Computed values

compound & space group & theory & remark & result \\
\hline
Ta₃MnRh₄ & I4/mmm & MS1 & - & cell volume (Z = 2) 240.0 Å³ \\
Na2CrF4 & P21/c & MACE-MPA-0 (machine-learned potential) & - & volume of the conventional unit cell (Z = 2) 193.3 Å³ \\
LiW₂O₆ & P4₂/mnm & r²SCAN & - & unit cell volume 200.3 Å³; number of formula units Z 2; volume per atom 11.13 Å³ \\
In₂Ge₂Te₇ & Fd3̄m & vdW-DF2 & - & unit-cell volume 3332 Å³; number of formula units Z 8 \\
TiSnWO₇ & P2₁ & r²SCAN+rVV10 & - & unit cell volume 924.8 Å³; number of formula units Z 8 \\
FePd6Au3 & P21/m & r²SCAN & - & cell volume (20 atoms) 309.8 Å³ \\
AgHgAsO₃ & Cc & r²SCAN & - & volume of the unit cell (Z = 4) 362.4 Å³ \\
AuNiSn2 & P-31m & PBEsol & - & unit cell volume 233.8 Å³; number of formula units Z 3 \\
Hf₂TaAu & P4/mmm & HSE06 & doubtful: it relaxed to a cell whose proportions differ from the given one's by over 8% & unit cell volume 79.87 Å³; number of atoms in the cell 4 \\
SrCaAg2P2 & P-3m1 & HSE06 & - & conventional cell volume 133.1 Å³; number of formula units Z 1 \\
LaCuIn & P63/mmc & SCAN+rVV10 & doubtful: it relaxed to a cell whose proportions differ from the given one's by over 8% & cell volume V 146.1 Å³; number of formula units Z 2 \\
Ti₃Nb₃Pt₂ & Pmm2 & SOGGA & - & volume of the unit cell 128.3 Å³; number of formula units Z 1 \\
TaHfC₂ & P3̄m1 & PBE & - & volume of the unit cell 49.65 Å³; number of atoms in the cell 4 \\
In₃AlSb₄ & P3m1 & PBE+D3 & - & volume of the conventional unit cell 270.4 Å³; number of atoms in the cell 8 \\
CsAuO₂ & Immm & r²SCANh & - & volume of the conventional unit cell (Z = 4) 392.6 Å³; volume per atom 24.54 Å³ \\
MnP-type PtGe & Pnma & HSE06 & - & unit cell volume 129.8 Å³; number of formula units Z 4 \\